YRhGa3 (space group Pm-3m) by r²SCAN => states at the Fermi level 0.44 per eV per atom
MgMnRhCu (space group I-4m2) by r²SCAN => mean Bader basin volume (Mg) 5.2 Å³, mean Bader basin volume (Mn) 12.7 Å³, mean Bader basin volume (Rh) 22.6 Å³, mean Bader basin volume (Cu) 16.0 Å³
ScInTe₃ (space group Cmc2₁), point defect In_{Te}, site 4a at 0 0.06 0.75 by r²SCAN+rVV10 with HSE06 band edges (remark: further charges may be stable) => zero phonon line (hole capture at charge -1) 0.68 eV, relaxation energy (hole capture at charge -1) 0.25 eV, mean phonon energy (hole capture at charge -1) 16 meV, lower bound on the Huang Rhys factor (hole capture at charge -1) 15.4, classical barrier to nonradiative capture (hole capture at charge -1) 0.19 eV, emission peak if radiative (hole capture at charge -1) 0.43 eV
VTe2 (space group P-6m2), spins ferromagnetic by r²SCAN+rVV10 => largest spin moment on one atom 1.232 μB
BaTi₄O₆ (space group P4/mmm), point defect Hf_{Ti} (4-fold site), 1 in 12 by r²SCAN => density of states within about 0.4 eV of the Fermi level 0.396 states/eV per atom
ordered BeS₀.₅Se₀.₅ (space group P4̄m2), at 2 GPa by GGA-PBEsol => lowest optical phonon at the zone centre (negative if imaginary) 178.3 cm⁻¹, mean lattice thermal conductivity at 300 K 100.4 W/(m K), lattice thermal conductivity across the c axis at 300 K 113.4 W/(m K), lattice thermal conductivity along the c axis at 300 K 74.47 W/(m K), mean lattice thermal conductivity at 300 K with a single isotope of each element 141.2 W/(m K)
norrishite (K₀.₅Li₀.₅MnSi₂O₆) by r²SCAN+U => field gradient Vzz (K) 0.74 ×10²¹ V/m², field gradient's asymmetry (K) 0.65, quadrupole coupling size (K) 1.08 MHz, highest NQR line (K) 0.579 MHz, field gradient Vzz (Li) 0.055 ×10²¹ V/m², field gradient's asymmetry (Li) 0.39
RuTa₂O₇F (space group Cmmm) by r²SCAN => mean electron mass 6.30 m_e
ordered In₀.₄Ga₀.₆As₀.₂Sb₀.₈(112̄0) slab (space group R3m), 4.4 Å film by SOGGA => surface electron affinity 3.76 eV
Na2LiPaSe4 (space group P2/m) by r²SCAN+rVV10 => energy above hull 23 meV/atom, cohesive energy 4.19 eV/atom, density 5.15 g/cm³, formation energy with spin-orbit coupling -1.506 eV/atom
gallium vanadate (GaVO₄) (space group C2/m) by CHGNet 0.3.0+D3(BJ) (machine-learned potential) => bulk modulus 114 GPa
Th2Zn17-type Y₂Fe₁₇(112̄3) slab by r²SCAN => surface energy 2.04 J/m2